Simulation summary

| Crystal | Symmetry | Theory | Mean atomic volume [Å^3/atom] |
|---|---|---|---|
| HfZr2TiN2 | Pm | PBEsol | 14.6 |
| Bi₃InS₈Tl₄ | R-3m, No. 166 | r2SCAN+rVV10 | 26.1 |
| SrGa₂S₄ (strontium gallium sulfide) | Fddd, No. 70 | r2SCAN | 23.7 |
| LiLuZn | P-62m | r2SCAN | 19.9 |